r2SCAN+rVV10 and r2SCAN gives GaAl2Sb3 (Cc) a Fröhlich coupling constant α for holes of 0.107, a stabilisation energy of the hole polaron of 3.7 meV, a hole polaron effective mass of 0.34 m0 and an average longitudinal optical (LO) phonon energy of 34 meV.
r²SCAN predicts that Zr2CoP (P2_1/m) has a net spin moment of 0.00 Bohr magnetons per atom.
r2SCAN+rVV10 predicts that Na3Ce2TiSe6 (C2/m) has an E above hull of 40 meV atom⁻¹, a cohesive energy (E_coh) of 4.49 eV atom⁻¹ and a density ρ of 4.74 g/cm^3.
r2SCAN+rVV10 gives C14H21NO4 (P-1) an E above hull of 236 meV atom⁻¹, a cohesive energy (E_coh) of 4.53 eV atom⁻¹ and a density ρ of 1.33 g/cm^3.
HISS+SOC gives Be2Ge2P3Sb (C2) an electron band mass of 0.33 m0.
r2SCAN shifted to the HSE06 gap predicts that NaSr3RuO6 (R-3c) has an absorption threshold for vertical transitions at α = 1 μm⁻¹ of 2.94 eV, a theoretical onset–gap separation (E_onset − E_gap) of 0.01 eV, an absorption threshold for vertical transitions at α = 10 μm⁻¹ of 3.02 eV, a coefficient of direct absorption for 589 nm light of 0.00 per μm and an ideal solar cell efficiency for a 0.5 μm thick absorber with direct absorption only of 4.3 %.
r2SCAN+rVV10 gives C15H16AgN3O3S (P-1) a pressure coefficient of the band gap dE_g/dP of -169 meV/GPa, a theoretical slope of Eg versus the natural logarithm of volume of 2.23 eV, a theoretical V(∂Eg^dir/∂V) of 2.20 eV and a bulk modulus of elasticity of 13.2 GPa.
r²SCAN predicts that NpAl4 (Imma) has a Np-6d N(EF) per eV per Np atom of 0.28, a Np-5f N(EF) per eV per Np atom of 0.39 and an Al-3p N(EF) per eV per Al atom of 0.14.
r2SCAN+U predicts that ferric borate (P6_3/mmc) has a number of electrons in occupied 3d states per Fe atom of 5.6, a band center ε_3d − E_VBM of occupied Fe states of -6.56 eV, a number of electrons in occupied 2p states per B atom of 1.0, a band center ε_2p − E_VBM of occupied B states of -5.30 eV, a number of electrons in occupied 2p states per O atom of 5.1 and a band center ε_2p − E_VBM of occupied O states of -3.66 eV.
GGA-PBEsol predicts that PdCu4 (I4/m) has a softest optical mode frequency at q = 0 (negative if unstable) of 148.9 1/cm.
r²SCAN gives a neutral Pd-on-Te antisite in Pd7Te (Fm-3m) (32-atom cell) a near-Fermi-level density of states (DOS, window half-width ≈ 0.4 eV) of 1.342 states/eV per atom.
r²SCAN gives Na3ScU2S6 (C2/m) a ΔHf of -1.83 eV atom⁻¹.
r²SCAN gives AgAuZnSiS4 (I-4) ((001) in-plane biaxial strain of +2%) an average volume per atom of 20.8 Å³ per atom.
r2SCAN+rVV10 predicts that hexagonal CuI (11-20) on top of cubic AlSb (110) has a work of separation of 0.40 J/m^2, a shortest interatomic distance across the interface of 2.49 Å and an interface dipole potential of -0.33 eV.
GGA-PBEsol gives GeSi5N8 (F-43m) (at a pressure of 6 GPa) a softest optical mode frequency at q = 0 (negative if unstable) of 286.7 1/cm, a κl,avg (300 K) of 95.00 W m-1 K-1 and a κl,avg (300 K, no isotope scattering) of 102.2 W m-1 K-1.
HSE gives Ta2NbW5 (Amm2) (remark: doubtful: it includes the strain energy of another functional's geometry) a ΔHf of -0.09 eV atom⁻¹.
r²SCAN gives PaRu3 (Pm-3m) a ΔHf of -0.37 eV atom⁻¹.
HSE gives Sc on Hf's site next to Ta on Hf's site in HfZrO4 (Pc) (an ordered alloy) (remark: some electrons of Sc_Hf–Ta_Hf(-4) may be the host's own; some electrons of Sc_Hf–Ta_Hf(-5) may be the host's own) a (−4/−5) CTL above the VBM of 5.57 eV and a (−4/−5) CTL below the CBM of 0.01 eV.
r2SCAN+rVV10 gives C15H20O4 (P2_1) an E above hull of 131 meV atom⁻¹, a cohesive energy (E_coh) of 4.75 eV atom⁻¹ and a density ρ of 1.33 g/cm^3.
HSE gives K2LiPa3S8 (Cm) a theoretical direct gap Eg^dir of 0.70 eV.
r²SCAN predicts that Li18ZnNi3Mn4(CO3)8F18 (P-1) (remark: the magnetic order is undecided) has a net spin moment of 0.18 Bohr magnetons per atom.
r2SCAN with HSE06 band edges predicts that the Ti_i defect in Sr6TiO8 (Fm-3m) (growth conditions giving the lowest defect formation energy) (remark: further charges may be stable) has a defect formation energy at the valence band maximum (q = +4) of -12.92 eV, a defect formation energy at the valence band maximum (q = +3) of -10.55 eV and a defect formation energy at the valence band maximum (q = +2) of -6.89 eV.
HSE gives Ca4SnBi2 (C2/m) a theoretical band gap with SOC of 0.07 eV.
r2SCAN+rVV10 with HSE06 band edges gives a monoclinic Y2GeO5 (110)/orthorhombic Rb2P3 (111) junction a VBO (film − the substrate) of -3.22 eV and a CBO (film − the substrate) of 1.29 eV.
r2SCAN+rVV10 predicts that cubic IrP3 (100) on top of orthorhombic SrHfO3 (101) has a work of separation of 1.25 J/m^2, a shortest interatomic distance across the interface of 1.61 Å and an interface dipole potential of 1.39 eV.
DFT-LDA predicts that MgCdSn2P2As2 (P1) has an average volume per atom of 25.8 Å³ per atom.
r2SCAN+rVV10 with HSE06 band edges gives an orthorhombic SrCO3 (001)/trigonal Sm2O2Se (01-11) junction (remark: 4f levels left out) a VBO (film − the substrate) of -2.37 eV and a CBO (film − the substrate) of 1.06 eV.
HSE06+SOC gives electrons in CuAlCOCl4 (P-1) (remark: The electrons are so heavy that they may hop rather than move in bands, which the calculation assumes) a Seebeck coefficient α for a doping density of 1e+18/cm³ at 300 K of -766 μV K⁻¹, a Seebeck coefficient α for a doping density of 1e+19/cm³ at 300 K of -567 μV K⁻¹, a Seebeck coefficient α for a doping density of 1e+20/cm³ at 300 K of -369 μV K⁻¹ and a Seebeck coefficient α for a doping density of 1e+21/cm³ at 300 K of -173 μV K⁻¹.
r2SCAN+U gives chromium niobate (I4_1md) a net spin moment of 0.00 Bohr magnetons per atom.
DFT-LDA predicts that CoPd5 (P-62m) (↑↑↓ spin order) has a net spin moment of 0.22 Bohr magnetons per atom.
r²SCAN predicts that CsMoSbO6 (Ima2) has an effective electron mass in the c direction of 3.0 m0, a conduction-band effective mass along b of 5.8 m0 and a conduction-band effective mass along a of 9.0 m0.
HSE gives CaLa2O4 (101) (Pnma) (LaO termination above Ca, from the bulk band edges) a valence band maximum below the vacuum level of 5.28 eV.